First-principles data

With HSE06 + SOC, we obtain for Hg0.3125Zn0.5Cd0.1875S0.875Te0.125/AlAs0.6875P0.1875Sb0.125 on GaAs(110) (remark: this method failed a lab check: barrier for electrons) a CBO (second layer relative to the first layer) of 0.809 eV.

Calculations on the CaHfO3–LaSc0.75Ga0.25O3 heterointerface on a (001) SrTiO3 substrate with a dielectric-dependent hybrid + SOC (remark: this method failed a lab check: barrier for electrons) yield a CBO (second layer relative to the first layer) of 0.156 eV.

With HSE06 + SOC, we obtain for Al0.0625Ga0.9375P0.1875Sb0.8125/MgSe on AlP0.25Sb0.75(110) (remark: this method failed a lab check: barrier for electrons) a CBO (second layer relative to the first layer) of 0.175 eV.

Calculations on InAs/In0.3125Al0.25Ga0.4375As0.125Sb0.875 on InAs0.6875Sb0.3125(110) with HSE06 + SOC (remark: a layer has next to no gap) yield a CBO (second layer relative to the first layer) of 0.960 eV, a VBO (first layer relative to the second layer) of -0.384 eV, a calculated Eg(first layer) of 0.005 eV and a calculated Eg(second layer) of 0.581 eV.

Calculations on the In0.125Al0.25Ga0.625Sb–In0.75Al0.25As0.75Sb0.25 heterointerface on a (001) InAs substrate with HSE06 + SOC yield a CBO (second layer relative to the first layer) of -0.745 eV, a VBO (first layer relative to the second layer) of 0.460 eV, a calculated Eg(first layer) of 0.838 eV and a calculated Eg(second layer) of 0.554 eV.

With HSE06 + SOC, we obtain for the In0.0625Al0.9375As0.4375P0.5625–Al0.3125Ga0.6875As0.6875P0.3125 heterointerface on a (110) GaAs substrate a CBO (second layer relative to the first layer) of 0.356 eV, a VBO (first layer relative to the second layer) of -0.447 eV, a calculated Eg(first layer) of 2.010 eV and a calculated Eg(second layer) of 1.919 eV.

With HSE06 + SOC, we obtain for AlAs0.5P0.5/Al0.4375Ga0.5625As0.8125P0.1875 on AlAs0.5P0.5(001) a CBO (second layer relative to the first layer) of 0.342 eV, a VBO (first layer relative to the second layer) of -0.526 eV, a calculated Eg(first layer) of 2.060 eV and a calculated Eg(second layer) of 1.875 eV.

With a dielectric-dependent hybrid + SOC, we obtain for SrHf0.5Ti0.5O3/PbTiO3 on Sr0.5Pb0.5TiO3(001) (remark: this method failed a lab check: barrier for electrons) a CBO (second layer relative to the first layer) of -1.001 eV.

Calculations on Hg0.4375Cd0.5625S/CdS0.625Se0.375 on InP(001) with HSE06 + SOC yield a CBO (second layer relative to the first layer) of 0.469 eV, a VBO (first layer relative to the second layer) of -0.001 eV, a calculated Eg(first layer) of 1.268 eV and a calculated Eg(second layer) of 1.736 eV.

With a dielectric-dependent hybrid + SOC, we obtain for the BaSnO3–KNbO3 heterointerface on a (001) SrZrO3 substrate (remark: this method failed a lab check: barrier for electrons) a CBO (second layer relative to the first layer) of 0.177 eV.

Calculations on the Ga0.1875Al0.8125As–Ga0.875In0.125As heterointerface on a (001) GaAs substrate with HSE06 + SOC yield a CBO (second layer relative to the first layer) of -0.351 eV, a VBO (first layer relative to the second layer) of -0.527 eV, a calculated Eg(first layer) of 1.967 eV and a calculated Eg(second layer) of 1.089 eV.

With HSE06 + SOC, we obtain for the GaAs–ZnSe0.875S0.125 heterointerface on a (110) GaAs substrate (remark: this method failed a lab check: barrier for electrons) a CBO (second layer relative to the first layer) of 0.032 eV.

With HSE06 + SOC, we obtain for the Si–Si0.6875Ge0.25Sn0.0625 heterointerface on a (001) Si substrate a CBO (second layer relative to the first layer) of 0.062 eV, a VBO (first layer relative to the second layer) of -0.488 eV, a calculated Eg(first layer) of 1.123 eV and a calculated Eg(second layer) of 0.696 eV.

Calculations on the Ga0.3125Al0.6875P–GaP heterointerface on a (001) GaP substrate with HSE06 + SOC yield a CBO (second layer relative to the first layer) of 0.420 eV, a VBO (first layer relative to the second layer) of -0.404 eV, a calculated Eg(first layer) of 2.203 eV and a calculated Eg(second layer) of 2.218 eV.

With HSE06 + SOC, we obtain for In0.5Ga0.5As0.8125P0.1875/In0.4375Al0.0625Ga0.5As on InP(001) a CBO (second layer relative to the first layer) of -0.012 eV, a VBO (first layer relative to the second layer) of -0.025 eV, a calculated Eg(first layer) of 0.789 eV and a calculated Eg(second layer) of 0.751 eV.

Calculations on the Ge0.53125Si0.46875–Ge0.03125Si0.96875 heterointerface on a (001) Si0.75Ge0.25 substrate with HSE06 + SOC yield a CBO (second layer relative to the first layer) of -0.323 eV, a VBO (first layer relative to the second layer) of 0.414 eV, a calculated Eg(first layer) of 0.879 eV and a calculated Eg(second layer) of 0.970 eV.